| formula | symmetry | system | functional | remark | result |
|---|---|---|---|---|---|
| Hg$_4$Te$_3$Se | Pmn2$_1$, no. 31 | electron carriers | r2SCAN + spin-orbit coupling | The undoped crystal's own electrons and holes change the coefficient by 10 μV/K or more up to 10¹⁸ per cm³ at 300 K, up to 10¹⁹ at 600 K and up to 10¹⁹ at 900 K, and the second set's often at heavier doping and lower temperature too. Those values hang on the gap, and on giving electrons and holes the same relaxation time. r2SCAN usually makes a gap too narrow. HSE06 gives these bands no gap | maximum power factor per unit relaxation time (PF/τ) for Seebeck magnitudes ≥ 100 μV/K at 300 K 1.1 ×10¹⁰ W/(m K² s) |
| BaTe2 | Pnma | electrons | r2SCAN + spin-orbit coupling | The undoped crystal's own electrons and holes change the coefficient by 10 μV/K or more up to 10¹⁸ per cm³ at 600 K and up to 10¹⁹ at 900 K, and the second set's often at heavier doping and lower temperature too. Those values hang on the gap, and on giving electrons and holes the same relaxation time. r2SCAN usually makes a gap too narrow. HSE06 gives these bands a gap of 0.76 eV | maximum S²σ/τ at 300 K 10 ×10¹⁰ W/(m K² s); maximum S²σ/τ at 600 K 19 ×10¹⁰ W/(m K² s); maximum S²σ/τ at 900 K 25 ×10¹⁰ W/(m K² s) |